[r2SCAN+rVV10] orthorhombic NiSi(111)/tetragonal ZrH2(101) interface: work of separation (WoS) = 2.86 J/m^2, shortest distance across the interface = 1.63 Å, work function of NiSi minus that of ZrH2 = 0.72 eV